formula & symmetry & method & result & observed \\
\hline
La$_{3}$TaO$_{7}$ & Pnma & HSE06 hybrid DFT & calculated min. direct gap 5.11 eV & La3TaO7 (orthorhombic weberite, Cmcm): band gap = 4.6 eV \\
C$_{16}$H$_{12}$BrN & C2 & HSE06 hybrid DFT & calculated min. direct gap 4.78 eV; calculated band gap with SOC 4.73 eV & - \\
Sr3P14 & P21/c & HSE06 hybrid DFT & calculated min. direct gap 2.58 eV; calculated band gap with SOC 2.53 eV & - \\
Ba$_{3}$LaNp$_{2}$O$_{9}$ & Cm & HSE06 hybrid DFT & calculated min. direct gap 2.77 eV & - \\